Simulation summary

Calculations on Mg2BiPO6 (space group Cmcm) with WC yield a calculated band gap of 3.72 eV.